Task: estimate the HSE result for the complex formed by C at the As position and a missing As atom in cubic BAs [F-43m, no. 216] (remark: C_As–v_As(0) can rearrange into a lower defect; C_As–v_As(-1) can rearrange into a lower defect).
Answer: (0/1−) defect level above the top of the valence band 1.17 eV and (0/1−) defect level below the bottom of the conduction band 0.65 eV